1. GaAs (gallium monoarsenide), complex of a tin atom occupying a gallium lattice site and a silicon atom occupying an arsenic lattice site: hybrid DFT (HSE06) pair binding energy for (Si_As–Sn_Ga) (q = 0) from Si_As (q = -1) + Sn_Ga (q = +1) (energy cost of separating the pair) 0.54 eV
2. InGaZnO4 (indium gallium zinc oxide) in P2/m, zinc divacancy, chemically ordered alloy: DFT (r2SCAN) (remark: v_Zn–v_Zn can rearrange into a lower defect; the host may rearrange around v_Zn(+1); a lower state of v_Zn(+1) may be missing) pair binding energy for (Va_Zn–Va_Zn) (q = -1) from Va_Zn (q = -2) + Va_Zn (q = +1) (energy cost of separating the pair) 1.37 eV